DFT results

With DD-PBE0, we obtain for IF5 in Cmc21 a theoretical E_gap of 9.4 eV.

With optPBE-vdW, we obtain for Al₆IrNiPt₂ in P3m1, No. 156 a theoretical E_gap of 0.0 eV.

With r²SCAN, we obtain for Rb2CuAgZn2Se4 in C2/m (-2.4% uniaxial strain along [100], other dimensions held) a theoretical E_gap of 2.1 eV.

Calculations on rock salt KI (using the r2SCAN-rVV10 relaxed structure) with r2SCAN+rVV10's gap plus its shift to 300 K, by r2SCAN's harmonic phonons, and in part a learned potential's expansion of a structure that it relaxed and DFT didn't yield a theoretical E_gap of 4.0 eV. Measurements on it find a band gap of 6.3 eV (direct).

With r2SCAN0, we obtain for zinc-blende GaSb in F-43m a theoretical E_gap of 1.8 eV. In experiments on it, the band gap is 0.72 eV (sphalerite).

With HSE06, we obtain for Y₂CaH₈ in Immm, No. 71 a theoretical E_gap of 1.3 eV.

With r2SCAN+rVV10, we obtain for Ra4CaS5 in R-3m a theoretical E_gap of 2.5 eV.

Calculations on TaMg₃N₃ in Cmcm, No. 63 (+2% equibiaxial strain in (100)) with r²SCAN yield a theoretical E_gap of 0.2 eV.

Calculations on Rh₄BaS₈ in C2/m, No. 12 with HSE06 yield a theoretical E_gap of 1.6 eV.

With LC-ωPBE, we obtain for Zn₄MgS₄Se in R3m, No. 160 a theoretical E_gap of 7.6 eV.

Calculations on Li₂RbAs in R3m, No. 160 with HSE06 yield a theoretical E_gap of 0.8 eV.

Calculations on C₁₄H₁₆N₂O₄ in Pc, No. 7 with HSE06 yield a theoretical E_gap of 4.3 eV.